Simulation summary

Ca2CuWO6 (P-1) by r2SCAN+U -> volume of the unit cell 234.0 Å³, number of formula units Z 2
silica (Ima2, No. 46) by non-SCC DFTB (tight binding) -> volume of the unit cell 402.5 Å³, number of formula units Z 8
Zr4PdAu (I422) by PET-OMAD-S (machine-learned potential) -> volume of the unit cell 240.2 Å³, number of formula units Z 2, volume per atom 20.02 Å³
titanium (Fm-3m, No. 225) by EAM (force field) -> volume of the unit cell (4 atoms) 71.72 Å³, volume per atom 17.93 Å³
Cu1 Mo1 Ti1 (P4/nmm, No. 129) by HSE06 -> volume of the unit cell (Z = 2) 86.98 Å³
Ag2 Ca2 Cu1 Ni7 (Pm, No. 6) by r2SCAN+rVV10 -> volume of the unit cell 164.7 Å³, number of atoms in the cell 12
tetragonal Ruddlesden-Popper Sr3Hf2O7 by PET-OMat-S (machine-learned potential) -> volume of the unit cell 358.5 Å³, number of formula units Z 2
Ga2Al2PSb2As (C2) by HSE06 -> volume of the unit cell 402.1 Å³, number of formula units Z 2, volume per atom 25.13 Å³
Gd7 N5 O3 (R3m, No. 160) by PBE -> volume of the unit cell (hexagonal axes) 727.2 Å³, number of formula units Z 3
Bi2 Cs3 K2 Rb1 (P3m1, No. 156) by HSE06 -> volume of the unit cell 424.9 Å³, number of formula units Z 1
Cs2 Hg1 Sn1 Te4 (P4/nbm, No. 125) by r2SCAN+rVV10 -> volume of the unit cell (Z = 2) 620.0 Å³
Ba1 Cr1 Rb2 Se4 (Fmm2, No. 42) by r2SCAN -> volume of the unit cell 1071 Å³, number of formula units Z 4
SrAuO2 (C2/m) by r2SCAN -> volume of the unit cell 253.1 Å³, number of atoms in the cell 16, volume per atom 15.82 Å³
Cd2 S3 Te1 Zn2 (R3m, No. 160) by HISS+SOC -> volume of the unit cell (hexagonal axes) 583.3 Å³, number of atoms in the cell 24
MgCdSn8Se10 (P3m1) by r2SCAN -> volume of the unit cell 646.5 Å³, number of formula units Z 1
D022 NbAl3 (I4/mmm) by LDA -> volume of the unit cell 122.2 Å³, number of atoms in the cell 8
Li6TaBiO8 (Fmm2) by PET-OMat-S+D3(BJ) (machine-learned potential) -> volume of the unit cell (Z = 8) 1240 Å³
Hf1 Sn2 Te6 (P-3m1, No. 164) by rVV10 -> volume of the unit cell (Z = 1) 294.8 Å³
InAlPSb (P3m1) by PBE -> volume of the unit cell 111.8 Å³, number of atoms in the cell 4
Al1 Ga2 N1 Sb2 (Imm2, No. 44) by PET-OMat-S (machine-learned potential) -> volume of the unit cell 267.8 Å³, number of formula units Z 2, volume per atom 22.32 Å³
Ag1 As1 Li2 (P63/mmc, No. 194) by PBE -> volume of the unit cell (Z = 2) 139.0 Å³, volume per atom 17.37 Å³
zirconium(IV) nitride (I4132, No. 214) by r2SCAN -> volume of the unit cell (Z = 8) 762.7 Å³
CaCuP (Amm2) by r2SCAN -> volume of the unit cell (6 atoms) 111.2 Å³, volume per atom 18.53 Å³
Si2 Ti1 Zr1 (Pmn21, No. 31) by r2SCAN -> volume of the unit cell 129.8 Å³, number of atoms in the cell 8, volume per atom 16.22 Å³